Calculated properties

Within r2SCAN with HSE06's shift, a-La₀.₄₉Zr₀.₃Al₀.₂₁O₁.₆₅ (remark: a learned potential made the glass) is found to have a calculated Tauc gap of 5.280 eV and a refractive index at 633 nm of 2.031.

Within r2SCAN with HSE06's shift, amorphous Ti54Sr22Zr15Hf9 oxide (remark: a learned potential made the glass) is found to have a calculated Tauc gap of 4.377 eV and a refractive index at 633 nm of 2.152.

Within r2SCAN with HSE06's shift, a-Ge₀.₄₈Si₀.₁₂Se₀.₄ (remark: a learned potential made the glass; this method failed a lab check: Tauc gap, between like materials) is found to have a calculated Tauc gap of 0.770 eV.

a-Al₀.₄₄Y₀.₂₃Hf₀.₁₉Ti₀.₁₄O₁.₆₇ was studied in r2SCAN with HSE06's shift (remark: a learned potential made the glass), where its calculated Tauc gap equals 4.317 eV and its refractive index at 633 nm equals 1.942.

amorphous silicon aluminum barium oxynitride (Al/(Si+Al+Ba) = 0.28, Ba/(Si+Al+Ba) = 0.08, N/(N+O) = 0.35) was studied in r2SCAN with HSE06's shift (remark: a learned potential made the glass), where its calculated Tauc gap equals 5.16 eV and its refractive index at 633 nm equals 1.729.

Within r2SCAN with HSE06's shift, a-Ge₀.₁₇Sb₀.₀₈Te₀.₇₅ (remark: a learned potential made the glass; this method failed a lab check: Tauc gap, between like materials) is found to have a calculated Tauc gap of 0.639 eV.

a-As₀.₁₉Sb₀.₅S₀.₃₁ was studied in r2SCAN with HSE06's shift (remark: a learned potential made the glass; this method failed a lab check: Tauc gap, between like materials), where its calculated Tauc gap equals 0.542 eV.

Within r2SCAN with HSE06's shift, amorphous silicon boron aluminum oxynitride (B/(Si+B+Al) = 0.27, Al/(Si+B+Al) = 0.12, N/(N+O) = 0.29) (remark: a learned potential made the glass) is found to have a calculated Tauc gap of 5.705 eV and a refractive index at 633 nm of 1.614.

amorphous Al44Hf24Si21Zr11 oxynitride with 30% N was studied in r2SCAN with HSE06's shift (remark: a learned potential made the glass), where its calculated Tauc gap equals 4.22 eV and its refractive index at 633 nm equals 2.009.

Within r2SCAN with HSE06's shift, a-Ta₀.₅Hf₀.₃₅Nb₀.₁₅O₂.₃₃ (remark: a learned potential made the glass) is found to have a calculated Tauc gap of 4.394 eV and a refractive index at 633 nm of 2.135.

a-Si₀.₈₃Zn₀.₁₇O₁.₈₃ was studied in r2SCAN with HSE06's shift (remark: a learned potential made the glass), where its calculated Tauc gap equals 5.384 eV and its refractive index at 633 nm equals 1.502.

Within r2SCAN with HSE06's shift, amorphous Al89Hf6Zr5 oxide (remark: a learned potential made the glass) is found to have a calculated Tauc gap of 5.81 eV and a refractive index at 633 nm of 1.738.

a-Si₀.₄₈Al₀.₃₄Ca₀.₁₈O₁.₆₅ was studied in r2SCAN with HSE06's shift (remark: a learned potential made the glass), where its calculated Tauc gap equals 6.46 eV and its refractive index at 633 nm equals 1.574.

a-Al₀.₅₅Si₀.₃₇Ti₀.₀₈O₁.₇₂ was studied in r2SCAN with HSE06's shift (remark: a learned potential made the glass), where its calculated Tauc gap equals 4.386 eV and its refractive index at 633 nm equals 1.653.

Within r2SCAN with HSE06's shift, a-Ge₀.₀₉As₀.₃₁Te₀.₆ (remark: a learned potential made the glass; this method failed a lab check: Tauc gap, between like materials) is found to have a calculated Tauc gap of 0.690 eV.

Within r2SCAN with HSE06's shift, a-Al₀.₇₃Zr₀.₁Si₀.₀₉Li₀.₀₈O₁.₅₁ (remark: a learned potential made the glass) is found to have a calculated Tauc gap of 5.785 eV and a refractive index at 633 nm of 1.719.

Within r2SCAN with HSE06's shift, a-Ge₀.₃₃As₀.₂₇Te₀.₂₂Se₀.₁₈ (remark: a learned potential made the glass; this method failed a lab check: Tauc gap, between like materials) is found to have a calculated Tauc gap of 0.687 eV.

Within r2SCAN with HSE06's shift, a-As₀.₄₅Se₀.₀₅S₀.₅ (remark: a learned potential made the glass; this method failed a lab check: Tauc gap, between like materials) is found to have a calculated Tauc gap of 1.85 eV.

Within r2SCAN with HSE06's shift, a-Ta₀.₅₅Ga₀.₂₇Pb₀.₁₈O₁.₉₆ (remark: a learned potential made the glass) is found to have a calculated Tauc gap of 4.332 eV and a refractive index at 633 nm of 2.080.

amorphous silicon zirconium hafnium aluminum oxynitride (Zr/(Si+Zr+Hf+Al) = 0.27, Hf/(Si+Zr+Hf+Al) = 0.24, Al/(Si+Zr+Hf+Al) = 0.19, N/(N+O) = 0.31) was studied in r2SCAN with HSE06's shift (remark: a learned potential made the glass), where its calculated Tauc gap equals 3.845 eV and its refractive index at 633 nm equals 2.101.

amorphous B54Si31Ti15 oxide was studied in r2SCAN with HSE06's shift (remark: a learned potential made the glass), where its calculated Tauc gap equals 4.82 eV and its refractive index at 633 nm equals 1.592.

a-Nb₀.₉₂La₀.₀₈O₂.₄₂ was studied in r2SCAN with HSE06's shift (remark: a learned potential made the glass), where its calculated Tauc gap equals 4.169 eV.

Within r2SCAN with HSE06's shift, a-Al₀.₆Si₀.₄O₁.₇ (remark: a learned potential made the glass) is found to have a calculated Tauc gap of 6.115 eV and a refractive index at 633 nm of 1.578.

a-Hf₀.₇₆Ta₀.₁Ti₀.₀₈Nb₀.₀₆O₂.₀₈ was studied in r2SCAN with HSE06's shift (remark: a learned potential made the glass), where its calculated Tauc gap equals 4.416 eV and its refractive index at 633 nm equals 2.119.